Task: estimate the r2SCAN meta-GGA result for KZn2(BO3)Cl2 in R32.
Answer: wavenumber of the highest-lying longitudinal polar phonon 1330 1/cm

Q: What does r2SCAN and r2SCAN+rVV10 give for HgZnSe2 in Cm?
A: The wavenumber of the highest-lying longitudinal polar phonon is 233 1/cm.

Task: estimate the PBEsol+U result for LaCuO3 in R-3c.
Answer: wavenumber of the highest-lying longitudinal polar phonon 589 1/cm

Q: What does r2SCAN+U+rVV10 and HSE06 give for NiC4O4·4H2O in C2/c?
A: The wavenumber of the highest-lying longitudinal polar phonon is 3687 1/cm.

Task: estimate the r2SCAN and HSE06 result for the strontium copper zirconium oxide SrCu3Zr4O12 in Im-3.
Answer: wavenumber of the highest-lying longitudinal polar phonon 705 1/cm

Task: estimate the r2SCAN and r2SCAN+rVV10 result for the barium lanthanum gold sulfide BaLaAuS3 in Cmcm.
Answer: wavenumber of the highest-lying longitudinal polar phonon 280 1/cm

Task: estimate the r2SCAN+U and HSE06 result for Ni2Si(P2O7)2 in C2/c.
Answer: wavenumber of the highest-lying longitudinal polar phonon 1321 1/cm

Task: estimate the r2SCAN meta-GGA result for La2InGaO6 in P21/c.
Answer: wavenumber of the highest-lying longitudinal polar phonon 621 1/cm

Task: estimate the r2SCAN meta-GGA result for CsNaGeF6 in Pbcm.
Answer: wavenumber of the highest-lying longitudinal polar phonon 648 1/cm

Task: estimate the r2SCAN and r2SCAN+rVV10 result for the barium magnesium aluminum arsenide Ba2MgAl2As4 in C2/m.
Answer: wavenumber of the highest-lying longitudinal polar phonon 402 1/cm

Task: estimate the r2SCAN meta-GGA result for Al2GeS in I-42d.
Answer: wavenumber of the highest-lying longitudinal polar phonon 428 1/cm

Q: What does r2SCAN meta-GGA give for LaBi2O4I in P4/mmm?
A: The wavenumber of the highest-lying longitudinal polar phonon is 507 1/cm.

Task: estimate the r2SCAN meta-GGA result for CaLa4Si3O13 in P6_3.
Answer: wavenumber of the highest-lying longitudinal polar phonon 1002 1/cm

Task: estimate the r2SCAN meta-GGA result for Sb2O5 in C2/c.
Answer: wavenumber of the highest-lying longitudinal polar phonon 907 1/cm

Task: estimate the r2SCAN+U and HSE06 result for the hafnium tantalum vanadium oxide HfTaVO6 in P4_2nm.
Answer: wavenumber of the highest-lying longitudinal polar phonon 812 1/cm

Task: estimate the r2SCAN meta-GGA result for GeNb2O6 in Cc.
Answer: wavenumber of the highest-lying longitudinal polar phonon 925 1/cm